Simulation summary

Experimentally, In2 O3 (cubic, Ia-3) has a bulk modulus of 178.9 GPa.
Task: estimate the DFT (r2SCAN) result for In2 O3 [Pbcn, #60].
Answer: bulk elastic modulus 183 GPa

Task: estimate the DFT (PBEsol) result for Ba1 F1 Ga1 Mg2 O4 [I4/mcm, #140].
Answer: calculated Eg (direct) 3.514 eV

Task: estimate the r2SCAN+rVV10 result for P6̄m2 MoP (101̄0) deposited on R3̄m TlBiTe₂ (101̄4) (remark: this method failed a lab check: work of separation).
Answer: W_sep 0.77 J m-2

Q: What does r2SCAN+rVV10 give for BiInS2 [R-3m]?
A: The In 5p electron count per atom (filled states) is 1.6, the S 3p electron count per atom (filled states) is 4.7 and the barycentre of the filled part of the S 3p band referenced to the Fermi energy is -3.29 eV.

Task: estimate the PET-OMat-S (machine-learned potential) result for Sc4NiPt2Au [R-3m].
Answer: c44 35.38 GPa, Hill-averaged Poisson ratio 0.354, vL (polycrystal) 4.176 km s⁻¹, polycrystalline transverse sound velocity 1.984 km s⁻¹ and Debye temperature ΘD from the average sound velocity 253.6 K

Q: What does r2SCAN+rVV10 give for As2 Ba1 Cd1 Rb2 [Pmc2₁, #26]?
A: The E_above_hull is 2 meV atom⁻¹, the E_coh is 2.67 eV per atom and the mass density is 4.97 g/cm3.

Task: estimate the r2SCAN+rVV10 result for Ni1 Pt1 S4 [C2/m, #12].
Answer: elastic stiffness C11 45.4 GPa, elastic stiffness C12 55.2 GPa, elastic stiffness C13 37.7 GPa, elastic stiffness C22 204 GPa, elastic stiffness C23 45.9 GPa and elastic stiffness C33 160 GPa

Task: estimate the DFT (r2SCAN) result for Ag2ZnRuO4 [P-1].
Answer: energy above the convex hull of competing phases 16 meV atom⁻¹ and E_coh 4.01 eV per atom

Task: estimate the hybrid DFT (HSE06) result for C₉H₂₁ClF₃N₃Si [R3c, #161].
Answer: calculated band-gap energy 6.68 eV

Task: estimate the DFT (r2SCAN) result for Ga1 Mg3 Pd4 [I4/mmm, #139].
Answer: mean atoms-in-molecules (AIM) basin volume for Mg 5.4 Å³, mean atoms-in-molecules (AIM) basin volume for Pd 23.1 Å³ and mean atoms-in-molecules (AIM) basin volume for Ga 13.6 Å³

Q: What does DFT (r2SCAN) give for CrGe2 [Pnma]?
A: The ΔEf is 0.13 eV per atom.

Task: estimate the DFT (r2SCAN) result for Bi2 O6 Pd1 Zr1 [C2, #5].
Answer: ⟨q_Bader⟩(Bi) 1.91 e, ⟨q_Bader⟩(Pd) 0.90 e, ⟨q_Bader⟩(Zr) 2.65 e and ⟨q_Bader⟩(O) -1.23 e

Q: What does PET-MAD-S 1.6 (machine-learned potential) give for Al3 C2 P2 V1 [P3̄m1, #164]?
A: The bulk elastic modulus is 165 GPa.

Q: What does r2SCAN with HSE06 band edges give for a missing Si atom in K-phase YSiO₂N [C2/c, #15] (8f site at (0.22, 0.46, 0.12), most favorable growth conditions for the defect) (remark: further charges may be stable; By its imaginary polar vibration the perfect crystal would distort at 0 K, and these numbers are for the undistorted form)?
A: The formation energy at the VBM for charge state +2 is 2.69 eV, the formation energy at the VBM for charge state +1 is 4.79 eV, the formation energy at the VBM for charge state 0 is 6.85 eV, the formation energy at the VBM for charge state -1 is 8.86 eV, the formation energy at the VBM for charge state -2 is 11.74 eV and the formation energy at the VBM for charge state -3 is 15.45 eV.

Q: What does DFT (r2SCAN) give for Ba1 Sn2 [P3̄m1, #164]?
A: The avg. on-site spring constant k of Ba is 51 N/m and the avg. on-site spring constant k of Sn is 89 N/m.

Q: What does r2SCAN+U give for H3 Ni1 O7 S1 Y1 [Pnma, #62]?
A: The mean Ni spin magnetic moment including the spin polarization it induces is 2 Bohr magnetons.

Task: estimate the DFT (r2SCAN) result for SrCu3Sn4O12 [Im-3].
Answer: phonon cutoff frequency 697 cm⁻¹, ωLO,max at Γ 692 cm⁻¹, mean phonon frequency 349 cm⁻¹, Debye temperature θD from the average phonon frequency 670 K, width of the widest forbidden frequency range between phonon bands 30 cm⁻¹ and vibrational zero-point energy 64.9 meV atom⁻¹

Task: estimate the DFT (r2SCAN) result for Al1 B2 Ga2 P5 [R3m, #160].
Answer: ΔEf -0.30 eV per atom

Task: estimate the DFT (r2SCAN) result for Ga3 Ir1 Sr4 [Pmm2, #25].
Answer: average volume per atom 29.7 A^3/atom

Q: What does derived from HSE06, and from the study of self-trapping (r2SCAN+rVV10, with the carrier's self-interaction removed), with any spin-orbit correction give for Na3ScCl6 [P21/c]?
A: The calculated energy gap, corrected for any spin-orbit coupling, minus the depth of the self-trapped hole (STH) state measured from the VBM is 2.78 eV.

Task: estimate the DFT (r2SCAN) result for Ag2 Be1 Se4 Sn1 [I4̄2m, #121] (-1% biaxial strain parallel to (001)).
Answer: ε⊥ (normal to the (001) plane) 1.112 %

Task: estimate the r2SCAN+rVV10 result for CsCuHfTeSe2 [P21/m].
Answer: E_above_hull 7 meV atom⁻¹, E_coh 4.43 eV per atom, mass density 6.49 g/cm3 and energy of formation including the spin-orbit interaction -1.177 eV per atom

Q: What does r2SCAN with HSE06 band edges give for the InGaAs₂ (001)–PtGe₂ interface (remark: this method failed a lab check: a barrier's change between two contacts on one III–V crystal; this method failed a lab check: a barrier's change between two nitrides or other such compounds on Si or Ge)?
A: The φBn is -0.0344 eV and the φBp is 0.553 eV.

Q: What does DFT (r2SCAN) give for K1 Np1 Rh1 S3 [Cmcm, #63]?
A: The Np-site μ_spin magnitude (incl. SOC) is 2.87 Bohr magnetons.

Q: What does PET-OMAD-S (machine-learned potential) give for As2 Ba1 Cu4 [Cmmm, #65] (remark: without LO-TO splitting)?
A: The ω_max(Γ) is 252 cm⁻¹.

As measured, SrAl12O19 (P63/mmc) has a refractive index of 1.694 (at 589 nm, along c).
Task: estimate the hybrid DFT (HSE06) result for magnetoplumbite-type SrAl₁₂O₁₉.
Answer: clamped-ion dielectric permittivity ε(∞) 3.05, index of refraction 1.75, birefringence δ 0.003, sub-bandgap reflectance 0.074 and αe 28.6 Å³ per formula unit

Q: What does r2SCAN+rVV10 give for F4 H3 N1 Zr1 [P1̄, #2]?
A: The density of states effective mass of holes is 2.8 m₀, the effective density of states in the valence band at 300 K is 1.2e+20 cm⁻³ and the VB1–VB2 splitting is 0.13 eV.

Q: What does DFT (r2SCAN) give for Cu1 Ir4 Y5 [P4/mmm, #123]?
A: The imaginary part of the interband dielectric function at 0.5 eV is 84, the imaginary part of the interband dielectric function at 0.75 eV is 63, the imaginary part of the interband dielectric function at 1 eV is 51, the imaginary part of the interband dielectric function at 1.25 eV is 33, the imaginary part of the interband dielectric function at 1.5 eV is 20 and the imaginary part of the interband dielectric function at 2 eV is 8.8.

Q: What does rev-vdW-DF2 give for NbSb7F40 [P-1]?
A: The mass density is 3.99 g/cm3 and the energy above the convex hull of competing phases is 10 meV atom⁻¹.

Q: What does r2SCAN+rVV10 give for LaZn3In [Cmme]?
A: The modulus of rigidity is 43 GPa and the Young's modulus is 108 GPa.

Q: What does r2SCAN+rVV10 give for CoSCl [C2/m]?
A: The Co 3d electron count per atom (filled states) is 7.6, the mean energy of the filled cobalt 3d states measured from the valence band edge is -1.53 eV, the S 3p electron count per atom (filled states) is 4.3, the mean energy of the filled sulfur 3p states measured from the valence band edge is -3.38 eV, the Cl 3p electron count per atom (filled states) is 5.4 and the mean energy of the filled chlorine 3p states measured from the valence band edge is -4.21 eV.

Task: estimate the DFT (r2SCAN) result for CaPd2Si2 [I4/mmm].
Answer: mean vibrational wavenumber of the Ca sublattice 174 cm⁻¹, mean vibrational wavenumber of the Pd sublattice 124 cm⁻¹ and mean vibrational wavenumber of the Si sublattice 280 cm⁻¹